[r2SCAN] YCuSi (P-6m2, no. 187) (remark: doubtful: it relaxed to a cell whose proportions differ from the given one's by over 8%): resistivity–mean free path product in the basal plane = 13.88 10⁻¹⁶ Ω m², out-of-plane (c-axis) ρλ product = 16.74 10⁻¹⁶ Ω m²
[BEEF-vdW] body-centered tetragonal indium metal: resistivity–mean free path product in the basal plane = 7.311 10⁻¹⁶ Ω m², out-of-plane (c-axis) ρλ product = 6.995 10⁻¹⁶ Ω m²
[PBEsol] TaRh2Ga (P4/mmm, no. 123), on the lattice of VRh2Ga: resistivity–mean free path product in the basal plane = 8.121 10⁻¹⁶ Ω m², out-of-plane (c-axis) ρλ product = 9.256 10⁻¹⁶ Ω m²